monoclinic La2Y3Si4 [P21/c, #14]
functional: r2SCAN meta-GGA
energy above the ground-state hull: 0.0 meV per atom
atomisation energy per atom: 5.17 eV atom⁻¹
N(E_F): 0.67 per eV per atom
band value of the electronic specific heat coefficient: 14.13 mJ/(mol K²)
calculated density: 4.84 g cm⁻³

orthorhombic Mo2CoNi [Pmmm, #47]
functional: r2SCAN meta-GGA
energy above the ground-state hull: 99 meV per atom
atomisation energy per atom: 5.08 eV atom⁻¹
N(E_F): 0.71 per eV per atom
band value of the electronic specific heat coefficient: 6.64 mJ/(mol K²)
calculated density: 9.90 g cm⁻³

monoclinic Sc3Te [P21/m, #11]
functional: r2SCAN meta-GGA
energy above the ground-state hull: 99 meV per atom
atomisation energy per atom: 4.19 eV atom⁻¹
N(E_F): 0.55 per eV per atom
band value of the electronic specific heat coefficient: 5.16 mJ/(mol K²)
calculated density: 4.47 g cm⁻³
formation enthalpy with spin-orbit coupling: -0.593 eV atom⁻¹

orthorhombic Dy5CoSb2 [Pnma, #62]
functional: r2SCAN+rVV10
energy above the ground-state hull: 0.0 meV per atom
N(E_F): 0.42 per eV per atom
band value of the electronic specific heat coefficient: 8.00 mJ/(mol K²)
calculated density: 9.02 g cm⁻³
M_tot (excl. 4f): 0.00 μB per formula unit

tetragonal V2Mn2Ga [I4mm, #107]
functional: r2SCAN meta-GGA
energy above the ground-state hull: 30 meV per atom
atomisation energy per atom: 3.99 eV atom⁻¹
N(E_F): 0.29 per eV per atom
band value of the electronic specific heat coefficient: 3.45 mJ/(mol K²)
calculated density: 6.65 g cm⁻³

trigonal ordered LaMg0.5Zn1.5 [P-3m1, #164]
functional: r2SCAN meta-GGA
energy above the ground-state hull: 36 meV per atom
atomisation energy per atom: 2.64 eV atom⁻¹
N(E_F): 0.64 per eV per atom
band value of the electronic specific heat coefficient: 4.56 mJ/(mol K²)
calculated density: 5.80 g cm⁻³

monoclinic Y4PtPS2 [P2/m, #10]
functional: r2SCAN meta-GGA
energy above the ground-state hull: 86 meV per atom
atomisation energy per atom: 5.83 eV atom⁻¹
N(E_F): 0.51 per eV per atom
band value of the electronic specific heat coefficient: 9.68 mJ/(mol K²)
calculated density: 5.94 g cm⁻³
formation enthalpy with spin-orbit coupling: -1.894 eV atom⁻¹

orthorhombic Cs2LiCrS4 [Fddd, #70]
functional: r2SCAN+rVV10
energy above the ground-state hull: 66 meV per atom
atomisation energy per atom: 3.58 eV atom⁻¹
N(E_F): 0.49 per eV per atom
band value of the electronic specific heat coefficient: 9.12 mJ/(mol K²)
calculated density: 3.24 g cm⁻³

ZrFe4Ir [F-43m]
functional: r2SCAN meta-GGA
energy above the ground-state hull: 93 meV per atom
atomisation energy per atom: 5.48 eV atom⁻¹
N(E_F): 0.77 per eV per atom
band value of the electronic specific heat coefficient: 10.86 mJ/(mol K²)
calculated density: 10.25 g cm⁻³
formation enthalpy with spin-orbit coupling: -0.234 eV atom⁻¹

Y4AuGe8 [Pmm2]
functional: r2SCAN meta-GGA
energy above the ground-state hull: 68 meV per atom
atomisation energy per atom: 4.54 eV atom⁻¹
N(E_F): 0.27 per eV per atom
band value of the electronic specific heat coefficient: 8.3 mJ/(mol K²)
calculated density: 6.87 g cm⁻³
formation enthalpy with spin-orbit coupling: -0.626 eV atom⁻¹

CaLaGa3 [Cmcm]
functional: r2SCAN meta-GGA
energy above the ground-state hull: 0.0 meV per atom
atomisation energy per atom: 3.61 eV atom⁻¹
N(E_F): 0.51 per eV per atom
band value of the electronic specific heat coefficient: 6.00 mJ/(mol K²)
calculated density: 5.17 g cm⁻³

Cs2RbNiBr6 [P-3m1]
functional: r2SCAN+U+rVV10
energy above the ground-state hull: 115 meV per atom
N(E_F): 0.22 per eV per atom
band value of the electronic specific heat coefficient: 5.2 mJ/(mol K²)
calculated density: 3.78 g cm⁻³

Ca3Ru4Ge4 [I-43m]
functional: r2SCAN meta-GGA
energy above the ground-state hull: 24 meV per atom
atomisation energy per atom: 4.83 eV atom⁻¹
N(E_F): 0.35 per eV per atom
band value of the electronic specific heat coefficient: 9.0 mJ/(mol K²)
calculated density: 6.27 g cm⁻³

tetragonal La5Fe2Cu [I4/mcm, #140]
functional: r2SCAN meta-GGA
energy above the ground-state hull: 142 meV per atom
atomisation energy per atom: 4.01 eV atom⁻¹
N(E_F): 0.88 per eV per atom
band value of the electronic specific heat coefficient: 16.56 mJ/(mol K²)
calculated density: 6.57 g cm⁻³

cubic CaMn4P12 [Im-3, #204]
functional: r2SCAN meta-GGA
energy above the ground-state hull: 81 meV per atom
atomisation energy per atom: 3.71 eV atom⁻¹
N(E_F): 0.29 per eV per atom
band value of the electronic specific heat coefficient: 11.7 mJ/(mol K²)
calculated density: 4.15 g cm⁻³

orthorhombic PtBeSi [Pnma, #62]
functional: r2SCAN meta-GGA
energy above the ground-state hull: 21 meV per atom
atomisation energy per atom: 5.27 eV atom⁻¹
N(E_F): 0.16 per eV per atom
band value of the electronic specific heat coefficient: 1.17 mJ/(mol K²)
calculated density: 9.73 g cm⁻³
formation enthalpy with spin-orbit coupling: -0.548 eV atom⁻¹

tetragonal TiCrPt6 [P4/mmm, #123]
functional: r2SCAN meta-GGA
energy above the ground-state hull: 0.0 meV per atom
atomisation energy per atom: 5.93 eV atom⁻¹
N(E_F): 0.83 per eV per atom
band value of the electronic specific heat coefficient: 15.60 mJ/(mol K²)
calculated density: 17.62 g cm⁻³
formation enthalpy with spin-orbit coupling: -0.626 eV atom⁻¹

tetragonal La2ZnSb4 [P-4m2, #115]
functional: r2SCAN+rVV10
energy above the ground-state hull: 0.0 meV per atom
atomisation energy per atom: 3.99 eV atom⁻¹
N(E_F): 0.37 per eV per atom
band value of the electronic specific heat coefficient: 6.09 mJ/(mol K²)
calculated density: 6.93 g cm⁻³
formation enthalpy with spin-orbit coupling: -0.953 eV atom⁻¹

tetragonal SrPuGe [P4/nmm, #129]
functional: r2SCAN meta-GGA
energy above the ground-state hull: 28 meV per atom
atomisation energy per atom: 3.59 eV atom⁻¹
N(E_F): 1.01 per eV per atom
band value of the electronic specific heat coefficient: 7.17 mJ/(mol K²)
calculated density: 7.62 g cm⁻³
formation enthalpy with spin-orbit coupling: -0.601 eV atom⁻¹

CaLa3Ru [Pm-3m]
functional: r2SCAN meta-GGA
energy above the ground-state hull: 37 meV per atom
atomisation energy per atom: 4.21 eV atom⁻¹
N(E_F): 0.80 per eV per atom
band value of the electronic specific heat coefficient: 9.40 mJ/(mol K²)
calculated density: 5.12 g cm⁻³

cubic Mg4As3 [I-43d, #220]
functional: r2SCAN meta-GGA
energy above the ground-state hull: 176 meV per atom
atomisation energy per atom: 2.79 eV atom⁻¹
N(E_F): 0.83 per eV per atom
band value of the electronic specific heat coefficient: 13.65 mJ/(mol K²)
calculated density: 3.94 g cm⁻³

tetragonal Mo2RuPd [I4/mmm, #139]
functional: r2SCAN meta-GGA
energy above the ground-state hull: 71 meV per atom
atomisation energy per atom: 5.39 eV atom⁻¹
N(E_F): 0.51 per eV per atom
band value of the electronic specific heat coefficient: 4.76 mJ/(mol K²)
calculated density: 11.27 g cm⁻³

hexagonal Gd3Co11B4 [P6/mmm, #191]
functional: r2SCAN meta-GGA
energy above the ground-state hull: 35 meV per atom
atomisation energy per atom: 5.20 eV atom⁻¹
N(E_F): 0.60 per eV per atom
band value of the electronic specific heat coefficient: 25.6 mJ/(mol K²)
calculated density: 9.01 g cm⁻³

orthorhombic Pd3AgB [Amm2, #38]
functional: r2SCAN meta-GGA
energy above the ground-state hull: 53 meV per atom
atomisation energy per atom: 4.44 eV atom⁻¹
N(E_F): 0.31 per eV per atom
band value of the electronic specific heat coefficient: 3.70 mJ/(mol K²)
calculated density: 10.26 g cm⁻³